First-principles data

* Ba2NiZn (space group R3m, rhombohedral): r²SCAN+rVV10 net magnetic moment 0.00 μB per formula unit
* Ba3Nb2O7 (space group I4/mmm): GGA-PBEsol net magnetic moment 0.00 μB per formula unit
* C3Cr4Nb2 (space group C2/m, monoclinic): r²SCAN net magnetic moment 0.00 μB per formula unit
* Nb3Cd (space group Pm-3n): r²SCAN net magnetic moment 0.00 μB per formula unit
* Co2InY2 (space group Immm, orthorhombic): HSE net magnetic moment 2.76 μB per formula unit
* Na2LuIO6 (space group Pc): GGA-PBE net magnetic moment 0.00 μB per formula unit
* LiNiCoO4 (space group Imma): r²SCAN+U net magnetic moment 0.00 μB per formula unit
* Ag3NbS4 (space group Pmn21, orthorhombic): r²SCAN net magnetic moment 0.00 μB per formula unit